DFT results

compound; space group; method; unit cell volume (hexagonal axes, Z = 3) [Å³]
CoNi2Si4; R-3m; r2SCAN meta-GGA; 266.5